First-principles data

## B20 PdGa
optB88-vdW results
unit-cell volume: 122.6 Å³
number of formula units Z: 4

## cubic InN
DFT-PBE results
cell volume V (8 atoms): 128.1 Å³

## antifluorite Rb2O
PET-OMat-S (machine-learned potential) results
unit-cell volume (Z = 4): 324.0 Å³

## Zr4CrS4 (I4/m)
DFT-r2SCAN results
volume of the conventional unit cell (18 atoms): 342.3 Å³

## Ru2O3 (Pbcn)
DFT-r2SCAN results
volume of the conventional unit cell (20 atoms): 201.2 Å³
volume per atom: 10.06 Å³

## Al2TaNbSe8 (C2/m)
SevenNet-0 (machine-learned potential) results
conventional cell volume: 533.8 Å³
number of formula units Z: 2
volume per atom: 22.24 Å³

## Na3Ag3As2 (#166)
PET-OMat-S (machine-learned potential) results
unit cell volume (hexagonal axes, Z = 3): 573.8 Å³
volume per atom: 23.91 Å³

## perovskite RbMnF3
DFT-PBE results
remark: not the ground state
unit cell volume: 79.46 Å³
number of atoms in the cell: 5

## Mn5V4O12 (#15)
r2SCAN+U results
cell volume V (84 atoms): 946.7 Å³

## MoMn3Ge2C2 (P3m1)
DFT-r2SCAN results
volume of the unit cell: 93.60 Å³
number of formula units Z: 1

## BaWS4 (I41/a)
DFT-r2SCAN results
conventional cell volume (24 atoms): 692.6 Å³
volume per atom: 28.86 Å³

## NaPH6 (#166)
PET-OMat-S (machine-learned potential) results
cell volume V (hexagonal axes): 215.8 Å³
number of formula units Z: 3

## HfS2I2 (#2)
HSE06+D3 results
unit-cell volume (10 atoms): 312.3 Å³

## Lu5Si3 (#193)
RPBE results
volume of the unit cell (Z = 2): 369.6 Å³

## Ti2WO7 (#12)
r2SCAN+U results
conventional cell volume: 760.2 Å³
number of atoms in the cell: 60

## cubic SrCl2
DFT-PBE results
unit cell volume: 350.0 Å³
number of formula units Z: 4

## WMo2STe2Se3 (#8)
rVV10 results
conventional cell volume (18 atoms): 409.0 Å³
volume per atom: 22.72 Å³

## TaAl (#123)
DFT-PBEsol results
unit cell volume (2 atoms): 32.75 Å³

## BiPoI (#164)
rev-vdW-DF2 results
unit-cell volume: 238.3 Å³
number of formula units Z: 2
volume per atom: 39.71 Å³

## MgRh5Al6 (Immm)
DFT-r2SCAN results
conventional cell volume: 329.5 Å³
number of atoms in the cell: 24

## Li5CuS3 (#156)
DFT-HSE06 results
cell volume V (Z = 1): 134.2 Å³

## TaNbC2 (#187)
PET-OMat-S (machine-learned potential) results
volume of the conventional unit cell: 46.73 Å³
number of formula units Z: 1

## La2Ir3GaSi4 (#115)
DFT-r2SCAN results
volume of the unit cell (Z = 1): 179.8 Å³

## In4AsSb3 (Fmm2)
PET-OMat-S (machine-learned potential) results
unit cell volume: 1110 Å³
number of formula units Z: 4